Simulation summary

orthorhombic TbZn3 (space group Pnma, no. 62)
functional: r²SCAN
formation energy relative to the convex hull: 0.0 meV/atom
total density of states (TDOS) at EF: 0.43 per eV per atom
γ_band: 4.08 mJ/(mol K²)
volumetric mass density: 8.17 g/cc

orthorhombic Sc2Pd5Cu (space group Pbam, no. 55)
functional: r²SCAN
formation energy relative to the convex hull: 0.0 meV/atom
E_coh: 4.89 eV/atom
total density of states (TDOS) at EF: 0.21 per eV per atom
γ_band: 4.00 mJ/(mol K²)
volumetric mass density: 9.31 g/cc

orthorhombic ScCuP2 (space group Fmm2, no. 42)
functional: r²SCAN
formation energy relative to the convex hull: 58 meV/atom
E_coh: 4.54 eV/atom
total density of states (TDOS) at EF: 0.15 per eV per atom
γ_band: 1.44 mJ/(mol K²)
volumetric mass density: 4.67 g/cc

tetragonal VPd14Al (space group P4/mmm, no. 123)
functional: r²SCAN
formation energy relative to the convex hull: 27 meV/atom
E_coh: 4.35 eV/atom
total density of states (TDOS) at EF: 1.08 per eV per atom
γ_band: 40.6 mJ/(mol K²)
volumetric mass density: 11.07 g/cc

Li2MgIr (space group P-43m)
functional: r²SCAN
formation energy relative to the convex hull: 122 meV/atom
E_coh: 3.15 eV/atom
total density of states (TDOS) at EF: 0.32 per eV per atom
γ_band: 3.00 mJ/(mol K²)
volumetric mass density: 6.58 g/cc
formation enthalpy with spin-orbit coupling: -0.129 eV/atom

Ti5Rh6Pd (space group Immm)
functional: r²SCAN
formation energy relative to the convex hull: 12 meV/atom
E_coh: 5.82 eV/atom
total density of states (TDOS) at EF: 0.65 per eV per atom
γ_band: 18.2 mJ/(mol K²)
volumetric mass density: 9.12 g/cc

monoclinic Sc4Bi2AsTe (space group P2/m, no. 10)
functional: r2SCAN+rVV10
formation energy relative to the convex hull: 65 meV/atom
E_coh: 4.59 eV/atom
total density of states (TDOS) at EF: 0.33 per eV per atom
γ_band: 6.16 mJ/(mol K²)
volumetric mass density: 6.75 g/cc
formation enthalpy with spin-orbit coupling: -1.141 eV/atom

Hf2ZrZn (space group P2/m)
functional: r²SCAN
formation energy relative to the convex hull: 34 meV/atom
E_coh: 5.10 eV/atom
total density of states (TDOS) at EF: 0.57 per eV per atom
γ_band: 5.32 mJ/(mol K²)
volumetric mass density: 10.43 g/cc
formation enthalpy with spin-orbit coupling: -0.131 eV/atom

hexagonal Pt2Zn3Ge2 (space group P63/mmc, no. 194)
functional: r²SCAN
formation energy relative to the convex hull: 53 meV/atom
E_coh: 3.71 eV/atom
total density of states (TDOS) at EF: 0.25 per eV per atom
γ_band: 4.13 mJ/(mol K²)
volumetric mass density: 10.5 g/cc
formation enthalpy with spin-orbit coupling: -0.341 eV/atom

Sc2Ru3In (space group Cmmm)
functional: r²SCAN
formation energy relative to the convex hull: 38 meV/atom
E_coh: 5.31 eV/atom
total density of states (TDOS) at EF: 0.89 per eV per atom
γ_band: 12.66 mJ/(mol K²)
volumetric mass density: 8.62 g/cc

orthorhombic La12Ni5Sn (space group Immm, no. 71)
functional: r²SCAN
formation energy relative to the convex hull: 0.0 meV/atom
E_coh: 4.40 eV/atom
total density of states (TDOS) at EF: 0.89 per eV per atom
γ_band: 37.8 mJ/(mol K²)
volumetric mass density: 6.62 g/cc
formation enthalpy with spin-orbit coupling: -0.308 eV/atom

monoclinic CrCoSi2 (space group P21, no. 4)
functional: r²SCAN
formation energy relative to the convex hull: 91 meV/atom
E_coh: 4.66 eV/atom
total density of states (TDOS) at EF: 0.42 per eV per atom
γ_band: 3.92 mJ/(mol K²)
volumetric mass density: 6.14 g/cc

Ta4RhC2 (space group Cmcm)
functional: r²SCAN
formation energy relative to the convex hull: 74 meV/atom
E_coh: 8.12 eV/atom
total density of states (TDOS) at EF: 0.46 per eV per atom
γ_band: 7.56 mJ/(mol K²)
volumetric mass density: 14.64 g/cc
formation enthalpy with spin-orbit coupling: -0.621 eV/atom

orthorhombic Sc5Ga2As2 (space group Cmce, no. 64)
functional: r²SCAN
formation energy relative to the convex hull: 0.0 meV/atom
E_coh: 4.58 eV/atom
total density of states (TDOS) at EF: 0.54 per eV per atom
γ_band: 11.52 mJ/(mol K²)
volumetric mass density: 4.74 g/cc

orthorhombic SrRh2Sn4 (space group Pnma, no. 62)
functional: r²SCAN
formation energy relative to the convex hull: 25 meV/atom
E_coh: 4.25 eV/atom
total density of states (TDOS) at EF: 0.31 per eV per atom
γ_band: 5.11 mJ/(mol K²)
volumetric mass density: 8.35 g/cc
formation enthalpy with spin-orbit coupling: -0.568 eV/atom

tetragonal Ti5IrPd4 (space group P4/mmm, no. 123)
functional: r²SCAN
formation energy relative to the convex hull: 27 meV/atom
E_coh: 5.32 eV/atom
total density of states (TDOS) at EF: 0.85 per eV per atom
γ_band: 20.1 mJ/(mol K²)
volumetric mass density: 9.26 g/cc
formation enthalpy with spin-orbit coupling: -0.625 eV/atom

monoclinic Sr2Rh2Ga (space group C2/c, no. 15)
functional: r²SCAN
formation energy relative to the convex hull: 0.0 meV/atom
E_coh: 3.99 eV/atom
total density of states (TDOS) at EF: 0.38 per eV per atom
γ_band: 4.55 mJ/(mol K²)
volumetric mass density: 6.52 g/cc

Y8NiCu2 (space group C2/m)
functional: r²SCAN
formation energy relative to the convex hull: 51 meV/atom
E_coh: 4.24 eV/atom
total density of states (TDOS) at EF: 0.76 per eV per atom
γ_band: 19.7 mJ/(mol K²)
volumetric mass density: 5.25 g/cc

monoclinic Pd3Sn2Te2 (space group P21/c, no. 14)
functional: r²SCAN
formation energy relative to the convex hull: 71 meV/atom
E_coh: 3.72 eV/atom
total density of states (TDOS) at EF: 0.36 per eV per atom
γ_band: 5.95 mJ/(mol K²)
volumetric mass density: 8.47 g/cc
formation enthalpy with spin-orbit coupling: -0.377 eV/atom

tetragonal V2Mn3Al (space group P4/mmm, no. 123)
functional: r²SCAN
formation energy relative to the convex hull: 28 meV/atom
E_coh: 4.06 eV/atom
total density of states (TDOS) at EF: 0.43 per eV per atom
γ_band: 6.06 mJ/(mol K²)
volumetric mass density: 5.89 g/cc

orthorhombic Cu2AuGa (space group Pmmn, no. 59)
functional: r²SCAN
formation energy relative to the convex hull: 6 meV/atom
E_coh: 3.63 eV/atom
total density of states (TDOS) at EF: 0.30 per eV per atom
γ_band: 2.84 mJ/(mol K²)
volumetric mass density: 11.84 g/cc
formation enthalpy with spin-orbit coupling: -0.127 eV/atom

monoclinic Na2In2As3 (space group C2/m, no. 12)
functional: r2SCAN+rVV10
formation energy relative to the convex hull: 61 meV/atom
E_coh: 2.81 eV/atom
total density of states (TDOS) at EF: 0.13 per eV per atom
γ_band: 2.10 mJ/(mol K²)
volumetric mass density: 4.83 g/cc

Ni5P2 (space group Ibam)
functional: r²SCAN
formation energy relative to the convex hull: 27 meV/atom
E_coh: 4.74 eV/atom
total density of states (TDOS) at EF: 0.52 per eV per atom
γ_band: 8.68 mJ/(mol K²)
volumetric mass density: 7.95 g/cc
experiment: Ni5P2 (phase not stated): density 7.5 g/cm³

rhombohedral BaNi2Rh (space group R-3m, no. 166)
functional: r²SCAN
formation energy relative to the convex hull: 45 meV/atom
E_coh: 4.26 eV/atom
total density of states (TDOS) at EF: 1.43 per eV per atom
γ_band: 13.48 mJ/(mol K²)
volumetric mass density: 7.21 g/cc

Ba2Cu2O5 (space group Pbam)
functional: r²SCAN
formation energy relative to the convex hull: 85 meV/atom
E_coh: 4.58 eV/atom
total density of states (TDOS) at EF: 0.26 per eV per atom
γ_band: 5.49 mJ/(mol K²)
volumetric mass density: 6.39 g/cc

rhombohedral Mg2AgAu4In (space group R-3m, no. 166)
functional: r²SCAN
formation energy relative to the convex hull: 20 meV/atom
E_coh: 3.18 eV/atom
total density of states (TDOS) at EF: 0.25 per eV per atom
γ_band: 4.72 mJ/(mol K²)
volumetric mass density: 12.21 g/cc
formation enthalpy with spin-orbit coupling: -0.386 eV/atom

monoclinic Ca3Al2Ge4 (space group C2/m, no. 12)
functional: r²SCAN
formation energy relative to the convex hull: 28 meV/atom
E_coh: 3.79 eV/atom
total density of states (TDOS) at EF: 0.02 per eV per atom
γ_band: 0.45 mJ/(mol K²)
volumetric mass density: 3.87 g/cc

La2Ni3Ga6 (space group P-62m)
functional: r²SCAN
formation energy relative to the convex hull: 119 meV/atom
E_coh: 4.05 eV/atom
total density of states (TDOS) at EF: 0.52 per eV per atom
γ_band: 13.5 mJ/(mol K²)
volumetric mass density: 7.20 g/cc

Au2Zn2Sn (space group I4/mmm)
functional: r²SCAN
formation energy relative to the convex hull: 59 meV/atom
E_coh: 2.74 eV/atom
total density of states (TDOS) at EF: 0.28 per eV per atom
γ_band: 3.30 mJ/(mol K²)
volumetric mass density: 11.41 g/cc
formation enthalpy with spin-orbit coupling: -0.137 eV/atom

tetragonal AgNi2VSe4 (space group P-42m, no. 111)
functional: r²SCAN
formation energy relative to the convex hull: 32 meV/atom
E_coh: 3.86 eV/atom
total density of states (TDOS) at EF: 0.43 per eV per atom
γ_band: 8.00 mJ/(mol K²)
volumetric mass density: 5.34 g/cc

Sr3Ga2SnSi (space group Imm2)
functional: r²SCAN
formation energy relative to the convex hull: 23 meV/atom
E_coh: 3.35 eV/atom
total density of states (TDOS) at EF: 0.28 per eV per atom
γ_band: 4.62 mJ/(mol K²)
volumetric mass density: 4.50 g/cc
formation enthalpy with spin-orbit coupling: -0.636 eV/atom

monoclinic CeZrTaN3 (space group P21/m, no. 11)
functional: r²SCAN
formation energy relative to the convex hull: 2 meV/atom
E_coh: 7.03 eV/atom
total density of states (TDOS) at EF: 0.31 per eV per atom
γ_band: 4.38 mJ/(mol K²)
volumetric mass density: 9.85 g/cc
formation enthalpy with spin-orbit coupling: -1.700 eV/atom